aragonite-type SrCO3, Cu_i by r²SCAN with HSE06 band edges (remark: further charges may be stable) => no-phonon line energy for hole trapping by the defect in charge state -1 4.77 eV, relaxation energy for hole capture in charge state -1 1.64 eV, mean phonon energy ħω for hole capture at q = -1 49 meV, lower bound on the HR factor for hole capture at charge -1 33.7, classical NMP hole-capture barrier (initial charge state -1) 1.50 eV, peak photon energy emitted if hole capture by the -1 charge state is radiative 3.13 eV
chalcopyrite BeSnAs2, T = 300 K by r2SCAN meta-GGA => cubic-to-harmonic force ratio in percent at classical thermal displacements 16, 100 × τ_4ph⁻¹/τ_total⁻¹ for heat-carrying modes 8, percentage of κ_lat carried by phonon coherences 0.00
C18H32CdN6O8 (space group C2), F on O's site, site 4c at 0.07 0.29 0.31, in equilibrium with the phases into which the crystal would decompose by r²SCAN+rVV10 with HSE06 band edges => formation energy (E_F = E_g/2) 2.48 eV
Rb2Si2O5 (space group C2/c) by r2SCAN meta-GGA => theoretical density 3.35 g cm⁻³, E_hull (compound itself excluded from the hull) 22 meV per atom, cohesive energy E_c 5.49 eV atom⁻¹; vs lab value: Rb2Si2O5 (amorphous): density = 3.275 g/cm³
β-Ge3N4, N 1s photoelectron line, reference: TiN, in space group 225 by r2SCAN meta-GGA => electron binding energy with the valence band edge E_v taken as zero 396.29 eV, XPS chemical shift -0.88 eV, core-level shift in the initial-state approximation -2.05 eV, screening contribution to the core-level shift 1.17 eV
orthorhombic V2FeGe (space group Ama2), (001) surface plane, Ge termination above V by r2SCAN meta-GGA => workfunction 4.60 eV
monoclinic Na2Ga2GeO6 (space group C2/m), Va_Ge by r²SCAN with HSE06 band edges (remark: further charges may be stable) => number of unpaired electrons (q = +1) 1, number of unpaired electrons (q = 0) 0.00, number of unpaired electrons (q = -3) 1, number of unpaired electrons (q = -4) 0.00
monoclinic CaMoSbO6 (space group C2/c), T = 600 K by r²SCAN+U => a-axis lattice thermal conductivity of a single 100 nm grain 2.1 W m-1 K-1, b-axis lattice thermal conductivity of a single 100 nm grain 2.0 W m-1 K-1, single-grain lattice thermal conductivity κ_l (c axis, 100 nm grain) 1.1 W m-1 K-1
AgInS2 (space group Pna21), Mg on In's site by r²SCAN with HSE06 band edges => number of unpaired electrons (q = +1) 0.00, number of unpaired electrons (q = 0) 1, number of unpaired electrons (q = -1) 0.00
orthorhombic ScAgTiS4 (space group Imma) by PET-OMAD-S (machine-learned potential) => heat of formation -1.31 eV atom⁻¹
Ga2Al4O9 (space group P-3c1) by r2SCAN meta-GGA => electron Fröhlich coupling constant 1.56, conduction-band polaron binding energy 151 meV, polaron effective mass m*_p (electron) 0.51 m_0, hole polaron coupling constant (Froehlich alpha) 4.80, hole polaron binding energy 491 meV, average ħω_LO 95 meV
Li2SrPbAs2 (space group P-3m1) by SevenNet-l3i5 (machine-learned potential) => mean atomic volume 22.9 Å³ per atom
MgTaGe, (001)-oriented film, ~14 Å thick, indexed on the ordered crystal's axes by HSE06 hybrid DFT => computed bandgap energy 0.00 eV
orthorhombic Hf2TiVO8 (space group Imm2) by DFT (PBEsol) => mean atomic volume 11.3 Å³ per atom
tetragonal Zr4GeSi (space group I422), -1.5% (100) biaxial strain by HSE06 hybrid DFT => lowest zone-center optical phonon frequency (negative if imaginary) 140.8 cm⁻¹
trigonal SrMg2S3 (space group P-3m1), N_S, Wyckoff 2d, x = 1/3, y = 2/3, z = 0.8 by r²SCAN with HSE06 band edges => emission FWHM at 300 K for electron capture in charge state 0 0.61 eV